| Compound | Space group | Functional | Result |
|---|---|---|---|
| cubic SrPdF6 | Fm-3m | G0W0+BSE | energy of the lowest optically active exciton 5.300 eV |
| rhombohedral LiIrSi2O6 | R3 | G0W0+BSE | energy of the lowest optically active exciton 5.061 eV; index of refraction n at a wavelength of 589 nm accounting for electron-hole attraction 2.009 |
| cubic RbMgRhH6 | F-43m | HSE06+BSE | energy of the lowest optically active exciton 3.585 eV; index of refraction n at a wavelength of 589 nm accounting for electron-hole attraction 2.244 |
| trigonal CsPdO6Cl | P312 | HSE06+BSE | energy of the lowest optically active exciton 2.502 eV |